Simulation summary

We ran r2SCAN+rVV10 and r2SCAN on AlGaSe<sub>3</sub> (Cmc2<sub>1</sub>, No. 36) and found that its strongest infrared line wavenumber is 284 1/cm, its integrated molar absorption coefficient of the strongest IR band is 565 km/mol, its total IR intensity is 1775 km/mol and its maximum polar LO phonon wavenumber is 352 1/cm.